First-principles data

[r²SCAN+rVV10] Pb2InI5 (space group I4/mcm): volume of the unit cell = 1183 Å³, number of formula units Z = 4
[HSE06] Ag2MgGeSe2Te2 (space group C2): unit cell volume (16 atoms) = 463.5 Å³
[MACE-MPA-0 (machine-learned potential)] Ru2Al3 (space group I4/mmm): volume of the conventional unit cell = 137.8 Å³, number of formula units Z = 2, volume per atom = 13.78 Å³
[r²SCAN] YCoHfN3 (space group Cm): cell volume (12 atoms) = 136.9 Å³